[r²SCAN] Cu₂Pt₅Pd₄ in C2/m: formation energy = -0.08 eV atom⁻¹
[r2SCAN+rVV10] SbOBr in C2/m: formation energy = -1.13 eV atom⁻¹
[r²SCAN] Al₃NiMg₂ in P6₃/mmc: formation energy = -0.26 eV atom⁻¹
[r²SCAN] ZrMgCu₂S₄ in I-4: formation energy = -1.11 eV atom⁻¹
[r²SCAN] K₂MgN₄H₈ in P2₁/c: formation energy = -0.52 eV atom⁻¹
[r²SCAN] ZnCuNiMn in F-43m: formation energy = -0.15 eV atom⁻¹
[r2SCAN+rVV10] AlGeBi in Pm: formation energy = 0.06 eV atom⁻¹
[r²SCAN] AgAsS in Pnma: formation energy = -0.13 eV atom⁻¹
[r²SCAN] OsTaC in P3: formation energy = -0.42 eV atom⁻¹
[PBEsol] HgMg₄S₄Te in Cm: formation energy = -1.08 eV atom⁻¹
[LDA] AgCdTi₄ in Pmmn (remark: doubtful: it includes the strain energy of another functional's geometry): formation energy = -0.08 eV atom⁻¹
[WC] Pb₄SnS₂Te₃ in I4mm (remark: doubtful: it includes the strain energy of another functional's geometry): formation energy = -0.43 eV atom⁻¹
[r2SCAN+rVV10] SnNb2Te4 in P21/c: formation energy = -0.52 eV atom⁻¹
[r²SCAN] Fe₃VSi₂ in P-3m1: formation energy = -0.32 eV atom⁻¹
[BLYP] Sc₂CsRbS₄ in P-6m2 (remark: doubtful: it includes the strain energy of another functional's geometry): formation energy = -1.90 eV atom⁻¹
[r2SCAN+rVV10] Cu₂CeBaCl₈ in P-3: formation energy = -1.88 eV atom⁻¹